{"formula": "Co3Al", "sg": "I4/mmm, No. 139", "xc": "DFT (PBEsol)", "remark": "another spin order may be lower", "magnetic moment [μB per formula unit]": 3.98}